DFT results

Q: What does DFT-r2SCAN give for HfTaFeCo in F-43m?
A: The theoretical band gap with SOC is 0.00 eV.

Q: What does DFT-HSE06 give for Ta2Se8I in I422?
A: The theoretical band gap with SOC is 0.00 eV.
Experimentally, it has a band gap of 0.26 eV (Peierls (CDW) gap 2Δ, below the Peierls transition, resistivity).

Task: estimate the DFT-r2SCAN result for HfZn3 in P63/mmc.
Answer: theoretical band gap with SOC 0.00 eV

Q: What does r²SCAN+U give for Ni3Co3Te2O16 in Cm?
A: The theoretical band gap with SOC is 0.00 eV.

Task: estimate the r²SCAN+rVV10 result for CmTlPo2 in R-3m.
Answer: theoretical band gap with SOC 0.30 eV

Task: estimate the DFT-HSE06 result for a substitutionally disordered alloy of Ag0.125Cu0.875AlTe2 in I-42d.
Answer: theoretical band gap with SOC 2.06 eV and theoretical bowing constant of the band gap 0.31 eV

Q: What does DFT-r2SCAN give for Nb9W in P21/m?
A: The theoretical band gap with SOC is 0.00 eV.

Task: estimate the DFT-r2SCAN result for Zr6Zn5Sn in Immm.
Answer: theoretical band gap with SOC 0.00 eV

Q: What does r²SCAN+rVV10 give for CaAg2Bi2 in Cmcm?
A: The theoretical band gap with SOC is 0.00 eV.

Q: What does DFT-r2SCAN give for TaNiB in Cmcm?
A: The theoretical band gap with SOC is 0.00 eV.

Q: What does DFT-r2SCAN give for Ba2Au3Al5 in Ibam?
A: The theoretical band gap with SOC is 0.00 eV.

Task: estimate the DFT-r2SCAN result for Co5Ir in C2/m.
Answer: theoretical band gap with SOC 0.00 eV

Task: estimate the DFT-r2SCAN result for SrAg5Sn2 in Immm.
Answer: theoretical band gap with SOC 0.00 eV

Task: estimate the DFT-HSE06 result for a substitutionally disordered alloy of Ga0.033B0.967P in P63mc.
Answer: theoretical band gap with SOC 1.71 eV, theoretical minimum direct band gap over the sampled k-points 4.19 eV and theoretical bowing constant of the band gap 0.90 eV

Task: estimate the DFT-r2SCAN result for ZrNiAuAl in P-6m2.
Answer: theoretical band gap with SOC 0.00 eV

Q: What does DFT-r2SCAN give for TaMoAu in P21/m?
A: The theoretical band gap with SOC is 0.00 eV.

Q: What does r²SCAN+rVV10 give for Ba2BiAs2 in Cmmm?
A: The theoretical band gap with SOC is 0.00 eV.

Q: What does DFT-r2SCAN give for Ca3Pt3Zn in Cmcm?
A: The theoretical band gap with SOC is 0.00 eV.

Q: What does DFT-HSE06 give for a substitutionally disordered alloy of GaP0.111Sb0.889 in F-43m?
A: The theoretical band gap with SOC is 0.72 eV and the theoretical bowing constant of the band gap is 1.86 eV.

Q: What does DFT-HSE06 give for BaSr3Zr4O12 in Pm?
A: The theoretical band gap with SOC is 5.13 eV.

Task: estimate the DFT-HSE06 result for Na4Tl3AgO8 in C2/m.
Answer: theoretical band gap with SOC 2.04 eV

Task: estimate the r²SCAN+rVV10 result for Zr5Bi4 in I4/m.
Answer: theoretical band gap with SOC 0.00 eV

Q: What does DFT-r2SCAN give for Zr3AuIn2 in P4/mmm?
A: The theoretical band gap with SOC is 0.00 eV.

Task: estimate the DFT-r2SCAN result for TiTa2Si2 in P4/mbm.
Answer: theoretical band gap with SOC 0.00 eV

Q: What does DFT-HSE06 give for SrAlBi in Pnma?
A: The theoretical band gap with SOC is 0.00 eV.

Task: estimate the DFT-r2SCAN result for TaNb2VN in P4/mmm.
Answer: theoretical band gap with SOC 0.00 eV

Task: estimate the DFT-r2SCAN result for TaVP4 in Cm.
Answer: theoretical band gap with SOC 0.00 eV

Q: What does DFT-HSE06 give for BiMo2S2 in P21/m?
A: The theoretical band gap with SOC is 0.00 eV.

Task: estimate the DFT-r2SCAN result for Ca3Pd2Pt in P4/mmm.
Answer: theoretical band gap with SOC 0.00 eV

Q: What does DFT-r2SCAN give for MnPtCuZn in F-43m?
A: The theoretical band gap with SOC is 0.00 eV.

Q: What does DFT-HSE06 give for SrHgSn in P63mc?
A: The theoretical band gap with SOC is 0.00 eV.

Q: What does DFT-HSE06 give for Ni2Pt2GeSi in P4mm?
A: The theoretical band gap with SOC is 0.00 eV.